{"compound": "CaCdCl2F2", "space_group": "P4mm", "method": "DFT (r2SCAN)", "conventional cell volume (Z = 1) [Å³]": 99.60}
{"compound": "Al5 B1 O5", "space_group": "R3", "method": "DFT (r2SCAN)", "conventional cell volume (hexagonal axes) [Å³]": 416.5, "number of formula units Z": 3}
{"compound": "Be2 S1 Te3 Zn2", "space_group": "Pmm2", "method": "DFT (r2SCAN)", "conventional cell volume [Å³]": 185.7, "number of formula units Z": 1, "volume per atom [Å³]": 23.22}
{"compound": "Mg4 O8 Si1 Sn1", "space_group": "F-43m", "method": "optB88-vdW", "conventional cell volume [Å³]": 605.2, "number of formula units Z": 4}